Calculated properties

Fe1 Ga2 Hf3 Zr3 (P6̄2m); r2SCAN; calculated density 9.45 g/cm3
B3 Cs1 O7 Si1 (Pna2₁); r2SCAN; stiffness coefficient c11 67.3 GPa; stiffness coefficient c12 18.4 GPa; stiffness coefficient c13 22.5 GPa; stiffness coefficient c22 26.7 GPa; stiffness coefficient c23 16.8 GPa; stiffness coefficient c33 126 GPa
Co1 Ga1 Hf1 (P6̄2m); r2SCAN; first-neighbor distance r(Co–Ga) 2.46 Å; first-neighbor distance r(Hf–Co) 2.68 Å
Cu4Au5In (P4/mmm); r2SCAN; Fermi-level density of states 0.28 per eV per atom
La2Pd3Ga5 (Ibam); r2SCAN; Im ε_inter at ħω = 0.5 eV 86; Im ε_inter at ħω = 0.75 eV 66; Im ε_inter at ħω = 1 eV 40; Im ε_inter at ħω = 1.25 eV 29; Im ε_inter at ħω = 1.5 eV 20; Im ε_inter at ħω = 2 eV 14
In2 S5 (Cc), p-type carriers; HSE06 with spin–orbit coupling; thermoelectric power at 600 K and a carrier density of 1e+18 cm⁻³ 717 μV/K; thermoelectric power at 600 K and a carrier density of 1e+19 cm⁻³ 518 μV/K; thermoelectric power at 600 K and a carrier density of 1e+20 cm⁻³ 321 μV/K; thermoelectric power at 600 K and a carrier density of 1e+21 cm⁻³ 129 μV/K
Ba5 O15 Ta4 (P3̄m1), potassium replacing barium, Wyckoff site 1a, x = 0, y = 0, z = 0; r2SCAN with HSE06 band edges (remark: further charges may be stable); full width at half maximum of the emission band at 300 K for electron capture at charge 0 0.69 eV
Ag1 Rb1 Te3 V1 (P2₁/m); r2SCAN+rVV10; V_zz at the Rb nucleus -2.07 ×10²¹ V/m²; rubidium electric field gradient (EFG) asymmetry parameter 0.60; Rb NQCC (absolute value) 6.68 MHz; Rb NQR frequency ν_NQR (highest line) 3.53 MHz; V_zz at the Ag nucleus -1.57 ×10²¹ V/m²; silver electric field gradient (EFG) asymmetry parameter 0.63